Simulation summary

With r2SCAN with HSE06 band edges, we obtain for a samarium-for-gallium substitution in hexagonal gallium sesquisulfide (site 6a at 0.01 0.33 0) (remark: 4f levels left out) a (+/0) level relative to the valence band maximum of 0.32 eV, a donor ionization energy (+/0) of 2.60 eV, a (0/2-) level relative to the valence band maximum of 2.88 eV and a (0/2-) level's depth below the conduction band minimum of 0.05 eV.
Calculations on CmTiO3Cl in C2/m, no. 12 with r2SCAN yield a formation energy per atom of -3.29 eV per atom.
Calculations on intermetallic Ir2MnAl in P4/mmm, no. 123 with r2SCAN yield a N(EF) with SOC of 0.42 per eV per atom and a cohesive energy including spin-orbit coupling of 5.62 eV per atom.
With r2SCAN, we obtain for CsRb3Sr2Ca2As4 in Fmm2 a lowest q = 0 optical phonon frequency ν_opt (minus sign if imaginary) of 29.68 cm⁻¹, an average electronic part of the relative permittivity of 5.321 and a zero-frequency electronic refractive index (directional average) of 2.307.
With MACE-MPA-0 (machine-learned potential), we obtain for intermetallic PtPdAgIn in Pmmm, no. 47 a lowest q = 0 optical phonon frequency ν_opt (minus sign if imaginary) of 79.59 cm⁻¹.
Calculations on Ba3Bi2FeO9 in P-3m1 with r2SCAN+U yield an elastic stiffness constant C11 of 234 GPa, an elastic stiffness constant C12 of 84.2 GPa, an elastic stiffness constant C13 of 82.2 GPa, an elastic stiffness constant C33 of 235 GPa, an elastic stiffness constant C44 of 75.5 GPa and an elastic stiffness constant C14 of 0.4 GPa.
Calculations on SrAcO2I in I4mm, no. 107 with PBEsol yield a c13 of 17.12 GPa, a c33 of 40.53 GPa, a c44 of 6.99 GPa and a Poisson's ratio (Voigt–Reuss–Hill average) of 0.291.
With r2SCAN, we obtain for Pd4Au3Pb in I4/mmm a N(EF) of 0.39 per eV per atom.
With r2SCAN, we obtain for Mn4GeSe8 in F-43m (at 300 K) a median mean free path of heat carriers of 26 nm, a median heat-carrier speed of 1.7 km s⁻¹ and a median phonon lifetime (heat-carrying modes) of 14 ps.
Calculations on titanium silicide (Ti2Si3) in Fmmm, no. 69 with r2SCAN yield a bulk elastic modulus of 138 GPa.
Calculations on Mg3AgGa2Al3 in P-62m with HSE06 (remark: without LO-TO splitting) yield a highest Γ-point phonon frequency of 278 cm⁻¹.
Calculations on SrPdPtBi2 in P21/m with r2SCAN+rVV10 yield an absolute value of eQV_zz/h at the palladium nucleus of 42.1 MHz and a maximum palladium nuclear quadrupole resonance (NQR) frequency of 11.9 MHz.